Simulation summary

Task: estimate the r²SCAN result for Cu$_2$AlS$_3$ (Cc).
Answer: fraction of the positive contribution to thermal expansion canceled by modes with negative Grüneisen parameters at 300 K (r2SCAN) 6 % and mean linear thermal expansion coefficient at 300 K within the full quasi-harmonic approximation (r2SCAN) 8.2 10⁻⁶/K

Task: estimate the r²SCAN result for GdNiAl$_2$ (Cmcm).
Answer: fraction of the positive contribution to thermal expansion canceled by modes with negative Grüneisen parameters at 300 K (r2SCAN) 0.00 % and mean linear thermal expansion coefficient at 300 K within the full quasi-harmonic approximation (r2SCAN) 9.7 10⁻⁶/K

Task: estimate the r²SCAN result for Y$_3$Pd$_2$Zn$_9$ (Immm).
Answer: fraction of the positive contribution to thermal expansion canceled by modes with negative Grüneisen parameters at 300 K (r2SCAN) 0.00 %, mean linear thermal expansion coefficient at 300 K within the full quasi-harmonic approximation (r2SCAN) 18.3 10⁻⁶/K and E·⟨α$_L$⟩² (⟨α$_L$⟩ from r2SCAN at T = 300 K) 28.8 J/(m³ K²)